Computed values

With HSE, we obtain for Ag4SiGeTe6 (Cm) a unit cell volume (24 atoms) of 745.5 Å³.

With r²SCAN, we obtain for ScRu3Au (Pbcm) a unit cell volume of 1248 Å³ and a number of atoms in the cell of 80.

With SevenNet-0 (machine-learned potential), we obtain for MgCd2ZnO4 (Pm) a unit cell volume of 115.5 Å³ and a number of formula units Z of 1.

Calculations on Bi2WO6 (Aea2) with r²SCAN yield a unit cell volume (36 atoms) of 502.2 Å³.

With GGA-PBEsol, we obtain for Pt5Ni4Cu (P4/mmm) a unit cell volume of 129.1 Å³, a number of formula units Z of 1 and a volume per atom of 12.91 Å³.

With r²SCAN, we obtain for TlHf4Zr2N7 (R-3m) a unit cell volume (hexagonal axes, 42 atoms) of 559.9 Å³.

Calculations on Ag7AuAl2Sb (Cm) with GGA-PBEsol yield a unit cell volume of 376.4 Å³ and a number of formula units Z of 2.

Calculations on tantalum nitride (P6_3/mmc) with GGA-PBE yield a unit cell volume (4 atoms) of 43.62 Å³.